Simulation summary

r2SCAN predicts that Hf5BN3 (P3m1) has a Wulff-averaged surface energy of 1.76 J/m^2, a percentage area of the main crystallographic form in the equilibrium habit of 96 %, a Wulff shape flatness of 1, an elongation of the Wulff shape of 1.07, a particle sphericity from the Wulff construction of 0.82 and a ΔEf (5 nm particle) of -1.253 eV per atom. r2SCAN+rVV10 predicts that Rb3Br2Cl (P-3m1) has a Wulff-averaged surface energy of 0.28 J/m^2, a percentage area of the main crystallographic form in the equilibrium habit of 28 %, a Wulff shape flatness of 1, an elongation of the Wulff shape of 1.01, a particle sphericity from the Wulff construction of 0.96 and a ΔEf (5 nm particle) of -2.006 eV per atom. r2SCAN+rVV10 gives CsGd2AlTa2O10 (P21/c) a Wulff-averaged surface energy of 0.81 J/m^2, a percentage area of the main crystallographic form in the equilibrium habit of 63 %, a Wulff shape flatness of 3.03, an elongation of the Wulff shape of 1.03, a particle sphericity from the Wulff construction of 0.72 and a ΔEf (5 nm particle) of -3.259 eV per atom. r2SCAN gives Pr4Th6H6Se15 (P6_3/m) a Wulff-averaged surface energy of 0.48 J/m^2, a percentage area of the main crystallographic form in the equilibrium habit of 77 %, a Wulff shape flatness of 1, an elongation of the Wulff shape of 2.45, a particle sphericity from the Wulff construction of 0.83 and a ΔEf (5 nm particle) of -1.717 eV per atom. r2SCAN+rVV10 gives NaNb6Ge6Sb6 (P4/nmm) a Wulff-averaged surface energy of 0.54 J/m^2, a percentage area of the main crystallographic form in the equilibrium habit of 76 %, a Wulff shape flatness of 6.17, an elongation of the Wulff shape of 1, a particle sphericity from the Wulff construction of 0.57 and a ΔEf (5 nm particle) of -0.242 eV per atom. r2SCAN predicts that Sc13Ge16 (Cmcm) (remark: with most of the surface rearranged) has a Wulff-averaged surface energy of 0.61 J/m^2, a percentage area of the main crystallographic form in the equilibrium habit of 62 %, a Wulff shape flatness of 2.98, an elongation of the Wulff shape of 1.17, a particle sphericity from the Wulff construction of 0.71 and a ΔEf (5 nm particle) of -0.649 eV per atom. r2SCAN gives HfIrGa (Pnma) a Wulff-averaged surface energy of 1.77 J/m^2, a percentage area of the main crystallographic form in the equilibrium habit of 22 %, a Wulff shape flatness of 1.177, an elongation of the Wulff shape of 1, a particle sphericity from the Wulff construction of 0.96 and a ΔEf (5 nm particle) of -0.645 eV per atom. r2SCAN predicts that Sc6Mg2B8F (P3m1) has a Wulff-averaged surface energy of 0.97 J/m^2, a percentage area of the main crystallographic form in the equilibrium habit of 63 %, a Wulff shape flatness of 3.94, an elongation of the Wulff shape of 1, a particle sphericity from the Wulff construction of 0.69 and a ΔEf (5 nm particle) of -0.809 eV per atom. r2SCAN+rVV10 gives potassium metagallate (KGaO2) (I-42d) (face: (0 0 1)) a Wulff-averaged surface energy of 1.18 J/m^2, a percentage area of the main crystallographic form in the equilibrium habit of 47 %, a Wulff shape flatness of 1, an elongation of the Wulff shape of 1.03, a particle sphericity from the Wulff construction of 0.95 and a ΔEf (5 nm particle) of -1.952 eV per atom. PBEsol predicts that magnesium dinitrate (Mg(NO3)2) (Pa-3) has a Wulff-averaged surface energy of 0.23 J/m^2, a percentage area of the main crystallographic form in the equilibrium habit of 96 %, a Wulff shape flatness of 1, an elongation of the Wulff shape of 1, a particle sphericity from the Wulff construction of 0.86 and a ΔEf (5 nm particle) of -0.990 eV per atom.